r2SCAN+rVV10 run on C₇H₄ONBr (No. 4) finished: n-type DOS effective mass = 8.9 m_0, conduction band effective density of states N_c at 300 K = 6.7e+20 cm⁻³, ΔE to next CB = 0.00 eV, effective hole mass = 15 m_0, m_h* (DOS) = 16 m_0, effective density of states in the valence band at 300 K = 1.5e+21 cm⁻³
r2SCAN meta-GGA run on La₂TcO₆ (No. 14) finished: n-type DOS effective mass = 1.3 m_0, conduction band effective density of states N_c at 300 K = 3.6e+19 cm⁻³, splitting between the lowest CB and the next like-spin CB = 0.10 eV, energy offset to the CBM of the other spin channel = 0.36 eV, effective hole mass = 5.4 m_0, m_h* (DOS) = 4.4 m_0
r2SCAN+rVV10 run on Mg₅MnSb₄ (No. 156) finished: n-type DOS effective mass = 0.83 m_0, conduction band effective density of states N_c at 300 K = 1.9e+19 cm⁻³, splitting between the lowest CB and the next like-spin CB = 0.13 eV, effective hole mass = 0.51 m_0, m_h* (DOS) = 1.0 m_0, effective density of states in the valence band at 300 K = 2.7e+19 cm⁻³
r2SCAN meta-GGA run on Pb₃(PO₄)₂ (No. 15) finished: n-type DOS effective mass = 0.76 m_0, conduction band effective density of states N_c at 300 K = 1.6e+19 cm⁻³, ΔE to next CB = 0.40 eV, effective hole mass = 1.7 m_0, m_h* (DOS) = 2.5 m_0, effective density of states in the valence band at 300 K = 1e+20 cm⁻³
r2SCAN meta-GGA run on RbBa2RuO5 (Immm) finished: n-type DOS effective mass = 9.6 m_0, conduction band effective density of states N_c at 300 K = 7.4e+20 cm⁻³, splitting between the lowest CB and the next like-spin CB = 0.00 eV, effective hole mass = 9.6 m_0, m_h* (DOS) = 11 m_0, effective density of states in the valence band at 300 K = 9.5e+20 cm⁻³
r2SCAN+rVV10 run on Ag₂HgSnSe₃S (No. 8) finished: n-type DOS effective mass = 0.071 m_0, conduction band effective density of states N_c at 300 K = 4.7e+17 cm⁻³, ΔE to next CB = 2.31 eV, effective hole mass = 0.76 m_0, m_h* (DOS) = 1.2 m_0, effective density of states in the valence band at 300 K = 3.3e+19 cm⁻³
r2SCAN meta-GGA run on RbNpWO₆ (No. 74) finished: n-type DOS effective mass = 1.6 m_0, conduction band effective density of states N_c at 300 K = 5.2e+19 cm⁻³, splitting between the lowest CB and the next like-spin CB = 0.01 eV, energy offset to the CBM of the other spin channel = 0.41 eV, effective hole mass = 2.1 m_0, m_h* (DOS) = 1.2 m_0
r2SCAN+rVV10 run on C₂₀H₂₀Cl₂CoN₄O₁₀ (No. 2) finished: n-type DOS effective mass = 5.0 m_0, conduction band effective density of states N_c at 300 K = 2.8e+20 cm⁻³, splitting between the lowest CB and the next like-spin CB = 0.42 eV, energy offset to the CBM of the other spin channel = 0.32 eV, effective hole mass = 16 m_0, m_h* (DOS) = 10 m_0